GeSb₂Te₄ (GST124) (space group I-4m2) by MACE-MPA-0 (machine-learned potential) → unit cell volume (14 atoms) 449.3 Å³
iron bismuth oxide (FeBiO₄) (space group Cmmm) by r²SCAN+rVV10 → unit cell volume (12 atoms) 143.9 Å³
lanthanum palladium antimonide (LaPdSb) (space group F-43m) by PET-OMat-S (machine-learned potential) → unit cell volume 321.8 Å³, number of atoms in the cell 12
CaScMg₂Pd₄ intermetallic (space group R-3m) by r2SCAN → unit cell volume (hexagonal axes, Z = 3) 429.1 Å³
NiZnS4 (space group P21/c) by r2SCAN → volume of the unit cell (12 atoms) 192.9 Å³
strontium magnesium silicide (SrMg₃Si₂) (space group C2/m) by r2SCAN → unit cell volume (36 atoms) 821.5 Å³
ScCrW₄ intermetallic (space group Cm) by PBEsol → unit cell volume (Z = 2) 185.9 Å³
cadmium beryllium chromium selenide (Cd₂₄Be₇CrSe₃₂) (space group P-43m) by r²SCAN+rVV10 → volume of the conventional unit cell (Z = 1) 1624 Å³, volume per atom 25.38 Å³
SmErS2Br2 (space group Pmm2) by r²SCAN+rVV10 → cell volume V 176.2 Å³, number of atoms in the cell 6
barium indium tin phosphide (Ba₂InSnP) (space group P2₁/m) by r2SCAN → unit cell volume 342.0 Å³, number of atoms in the cell 10
Tl₂GeTe₅ (space group I4/mcm) by r²SCAN+rVV10 → unit cell volume 1044 Å³, number of formula units Z 4
C₂H₄O₂N₂ (space group P2₁/c) by r²SCAN+rVV10 → unit cell volume (Z = 4) 349.2 Å³, volume per atom 8.730 Å³